Compound & Space group & Theory & Result \\
\hline
WMoCSi & P3m1 & GGA-PBEsol & B0 287 GPa \\
ScZnAl intermetallic & Cmcm & r2SCAN meta-GGA & magnetization M 0.00 Bohr magnetons per atom \\